First-principles data

Q: What does HSE06 with spin-orbit coupling where it matters, at 300 K give for Cu2Ga2S3Se (C2)?
A: The valence-band DOS effective mass md* from HSE06 is 0.77 m_e.